With r²SCAN, we obtain for tetragonal Ti₄Sn₂C (I4/mmm) an absorption of a small sphere in water (400 to 700 nm) of 12 μm²/μm³ and an absorption of a small sphere in water (700 to 1350 nm) of 5.9 μm²/μm³.

Calculations on ScTiIr2 (P4/mmm) with r²SCAN yield an absorption of a small sphere in water (400 to 700 nm) of 10 μm²/μm³ and an absorption of a small sphere in water (700 to 1350 nm) of 4.5 μm²/μm³.

With r²SCAN+rVV10, we obtain for rhombohedral SbAs₃ (R3m) an absorption of a small sphere in water (400 to 700 nm) of 7.4 μm²/μm³ and an absorption of a small sphere in water (700 to 1350 nm) of 3.1 μm²/μm³.

With r²SCAN, we obtain for hexagonal Sc₃NiCu₂Al₃ (P6̄2m) an absorption of a small sphere in water (400 to 700 nm) of 17 μm²/μm³ and an absorption of a small sphere in water (700 to 1350 nm) of 5.3 μm²/μm³.

Calculations on ZrCu6In6 (Immm) with r²SCAN yield an absorption of a small sphere in water (400 to 700 nm) of 10 μm²/μm³ and an absorption of a small sphere in water (700 to 1350 nm) of 4.7 μm²/μm³.

Calculations on orthorhombic Y₄SnAsS₂ (Imma) with r²SCAN yield an absorption of a small sphere in water (400 to 700 nm) of 16 μm²/μm³ and an absorption of a small sphere in water (700 to 1350 nm) of 10 μm²/μm³.

Calculations on hexagonal ScFe₆Ge₆ (P6/mmm) with r²SCAN yield an absorption of a small sphere in water (400 to 700 nm) of 12 μm²/μm³ and an absorption of a small sphere in water (700 to 1350 nm) of 4.5 μm²/μm³.

With r²SCAN+rVV10, we obtain for NaAgCl5 (C2/c) an absorption of a small sphere in water (400 to 700 nm) of 9.9 μm²/μm³ and an absorption of a small sphere in water (700 to 1350 nm) of 13 μm²/μm³.

Calculations on orthorhombic Hf₂Zn₂Al (Cmmm) with r²SCAN yield an absorption of a small sphere in water (400 to 700 nm) of 15 μm²/μm³ and an absorption of a small sphere in water (700 to 1350 nm) of 5.2 μm²/μm³.

Calculations on orthorhombic Na₂HgPb (Cmcm) with r²SCAN yield an absorption of a small sphere in water (400 to 700 nm) of 18 μm²/μm³ and an absorption of a small sphere in water (700 to 1350 nm) of 3.5 μm²/μm³.

Calculations on RbCu4S3 (P4/mmm) with r²SCAN yield an absorption of a small sphere in water (400 to 700 nm) of 5.5 μm²/μm³ and an absorption of a small sphere in water (700 to 1350 nm) of 7.8 μm²/μm³.

With r²SCAN, we obtain for hexagonal K₄MgCdSn₂ (P6̄m2) an absorption of a small sphere in water (400 to 700 nm) of 15 μm²/μm³ and an absorption of a small sphere in water (700 to 1350 nm) of 4.1 μm²/μm³.

Calculations on B2 TaRu with r²SCAN yield an absorption of a small sphere in water (400 to 700 nm) of 8.1 μm²/μm³ and an absorption of a small sphere in water (700 to 1350 nm) of 7.5 μm²/μm³.

Calculations on orthorhombic Au₂ZnAl₂ (Pmmn) with r²SCAN yield an absorption of a small sphere in water (400 to 700 nm) of 17 μm²/μm³ and an absorption of a small sphere in water (700 to 1350 nm) of 4.5 μm²/μm³.

With r²SCAN, we obtain for ScMgAg2 (P4/mmm) an absorption of a small sphere in water (400 to 700 nm) of 22 μm²/μm³ and an absorption of a small sphere in water (700 to 1350 nm) of 7.0 μm²/μm³.

With r²SCAN, we obtain for ZrIn3 (I4/mmm) an absorption of a small sphere in water (400 to 700 nm) of 7.8 μm²/μm³ and an absorption of a small sphere in water (700 to 1350 nm) of 3.7 μm²/μm³.

With r²SCAN+rVV10, we obtain for tetragonal Sr₂CaPd₃Sb₄ (P4̄m2) an absorption of a small sphere in water (400 to 700 nm) of 18 μm²/μm³ and an absorption of a small sphere in water (700 to 1350 nm) of 11 μm²/μm³.

With r²SCAN, we obtain for rhombohedral BaAg₂Au (R3̄m) an absorption of a small sphere in water (400 to 700 nm) of 36 μm²/μm³ and an absorption of a small sphere in water (700 to 1350 nm) of 6.5 μm²/μm³.

Calculations on monoclinic NbRhPt₄ (C2/m) with r²SCAN yield an absorption of a small sphere in water (400 to 700 nm) of 9.1 μm²/μm³ and an absorption of a small sphere in water (700 to 1350 nm) of 3.4 μm²/μm³.

With r²SCAN, we obtain for tetragonal CaNi₂GeAs (I4mm) an absorption of a small sphere in water (400 to 700 nm) of 19 μm²/μm³ and an absorption of a small sphere in water (700 to 1350 nm) of 10 μm²/μm³.

With r²SCAN, we obtain for monoclinic Ba₂PdAu (P2₁/m) an absorption of a small sphere in water (400 to 700 nm) of 22 μm²/μm³ and an absorption of a small sphere in water (700 to 1350 nm) of 9.2 μm²/μm³.

Calculations on orthorhombic Lu₂Ni₃B₆ (Cmmm) with r²SCAN yield an absorption of a small sphere in water (400 to 700 nm) of 18 μm²/μm³ and an absorption of a small sphere in water (700 to 1350 nm) of 4.4 μm²/μm³.

Calculations on SrAlSb (Pnma) with r²SCAN+rVV10 yield an absorption of a small sphere in water (400 to 700 nm) of 10 μm²/μm³ and an absorption of a small sphere in water (700 to 1350 nm) of 2.8 μm²/μm³.

Calculations on rhombohedral Ce₂YNi₂Si₂ (R3̄m) with r²SCAN yield an absorption of a small sphere in water (400 to 700 nm) of 16 μm²/μm³ and an absorption of a small sphere in water (700 to 1350 nm) of 4.1 μm²/μm³.